dysprosium tin germanide DySnGe (Cmcm, no. 63)
functional: DFT-r2SCAN
RMS atomic displacement (Dy, a axis, 298 K): 0.078 angstrom
root-mean-square displacement of dysprosium atoms along b at 298 K: 0.079 angstrom
root mean square atomic displacement (Dy, ∥ c, 298 K): 0.081 angstrom
RMS atomic displacement (Sn, a axis, 298 K): 0.081 angstrom
root-mean-square displacement of tin atoms along b at 298 K: 0.109 angstrom
root mean square atomic displacement (Sn, ∥ c, 298 K): 0.085 angstrom

TiTaMoCo intermetallic (P4mm, no. 99)
functional: r2SCAN + spin-orbit coupling
Mo orbital moment for magnetization along the a axis: -0.002 Bohr magnetons
Co orbital moment for magnetization along the a axis: 0.060 Bohr magnetons

KHCl2 (P21/m), on the lattice of TlHCl2
functional: DD-RSH-CAM
calculated minimum direct band gap: 9.061 eV

Cd2OSe (Cmc21, no. 36)
functional: DFT-r2SCAN
atomic volume: 20.3 A^3/atom

C12H4Cl8CrN2 (C2/c)
functional: r2SCAN+rVV10
energy above the convex hull: 308 meV per atom
E_coh per atom: 4.80 eV per atom
ρ: 1.99 g/cc

vanadium chromium carbide V2Cr2C3 (C2/m, no. 12)
functional: DFT-r2SCAN
vibrational Helmholtz free energy at 50 K: 79 meV per atom
vibrational Helmholtz free energy at 100 K: 78 meV per atom
vibrational Helmholtz free energy at 200 K: 72 meV per atom
vibrational Helmholtz free energy at 298 K: 60 meV per atom
vibrational Helmholtz free energy at 600 K: -11 meV per atom
vibrational Helmholtz free energy at 1000 K: -158 meV per atom

Cs3FeI4BrF (Pc, no. 7)
functional: r2SCAN+U
largest local moment: 3.64 Bohr magnetons
spontaneous magnetization: 0.00 T
magnetic energy difference ΔE = E_other − E_FM (lowest-energy other order): -4.3 meV per magnetic atom

vanadium ruthenium germanide V3Ru4Ge (R-3m, no. 166)
functional: DFT-r2SCAN
Ge 4p orbital occupancy per atom: 2.9
barycentre of the filled part of the Ge 4p band referenced to the Fermi energy: -5.00 eV

beryllium tungsten oxide BeWO4 (I41/amd, no. 141), temperature: 300, grain: 20
functional: r2SCAN+U
largest principal value of the r2SCAN+U BTE lattice thermal conductivity tensor at 300 K: 24.20 W/(m K)
r2SCAN+U BTE mean phonon thermal conductivity at 300 K neglecting phonon-isotope scattering: 23.02 W/(m K)
four-phonon contribution to the total scattering rate of heat-carrying phonons at 300 K (BTE, r2SCAN+U): 2.0 %
MFP above which phonons contribute half of κ_L at 300 K from the Boltzmann transport equation with r²SCAN+U: 90.4 nm
κ_L along a at 300 K (BTE, r2SCAN+U): 24.20 W/(m K)
b-axis lattice thermal conductivity κ_l at T = 300 K from Boltzmann transport theory at the r²SCAN+U level: 24.20 W/(m K)

Ag5(PO4)Se (P4/nmm, no. 129), free carriers (electrons)
functional: HSE06 + spin-orbit coupling
600 K Seebeck coefficient when doped to 1e+18 carriers per cubic centimeter: -439 uV/K
600 K Seebeck coefficient when doped to 1e+19 carriers per cubic centimeter: -246 uV/K
600 K Seebeck coefficient when doped to 1e+20 carriers per cubic centimeter: -92 uV/K

sodium barium technetium oxide Na2Ba4Tc2O11 (Amm2, no. 38)
functional: DFT-r2SCAN
energy above the convex hull: 0.0 meV per atom
E_coh per atom: 5.22 eV per atom
ρ: 5.51 g/cc

rubidium chromium hydride Rb2CrH5 (P4/mmm, no. 123), point defect Cd_Cr, on 1 of 4 sublattice sites
functional: DFT-PBEsol
remark: not the ground state
total spin magnetic moment of the cell: 10 Bohr magnetons
largest on-site spin moment: 2.285 Bohr magnetons